## Ba2RhPt3Bi4 (space group P-4m2)
r²SCAN+rVV10 results
DOS at E_F with SOC: 0.57 per eV per atom

## ZrCoIrZn (space group F-43m)
r2SCAN results
DOS at E_F with SOC: 0.34 per eV per atom
cohesive energy with SOC: 5.00 eV atom⁻¹

## La6BiAs2Te3 (space group C2/m)
r²SCAN+rVV10 results
DOS at E_F with SOC: 0.41 per eV per atom

## Mg8Sn2Si (space group C2/m)
r2SCAN results
DOS at E_F with SOC: 0.29 per eV per atom

## YPt4 (space group Imma)
r2SCAN results
DOS at E_F with SOC: 0.67 per eV per atom
cohesive energy with SOC: 5.73 eV atom⁻¹

## Rh2AuSi4 (space group R-3m)
r2SCAN results
DOS at E_F with SOC: 0.32 per eV per atom

## ZrRhAu (space group P6_3/mmc)
r2SCAN results
DOS at E_F with SOC: 0.57 per eV per atom

## Fe2NbTe3 (space group P2_1/m)
r²SCAN+rVV10 results
DOS at E_F with SOC: 0.21 per eV per atom